formula, space group, functional, result
"interface of InAs with Mg0.5Cd0.5Se, pseudomorphic on InAs(110)", -, HSE06 with spin–orbit coupling, VBO (InAs relative to Mg0.5Cd0.5Se) 1.26 eV; calculated bandgap of InAs 0.300 eV; calculated bandgap of Mg0.5Cd0.5Se 2.27 eV
Re3Na2S6, C2/c, r2SCAN, C44 37.4 GPa; C55 15.3 GPa; C66 21.9 GPa; C15 -2.8 GPa; C25 0.1 GPa; C35 -0.9 GPa